* Ga3N2P [Imm2]: PET-OMAD-S (machine-learned potential) conventional cell volume 166.1 Å³, number of formula units Z 2
* KAgPo [P4/nmm]: DFT-LDA volume of the unit cell (6 atoms) 180.0 Å³, volume per atom 29.99 Å³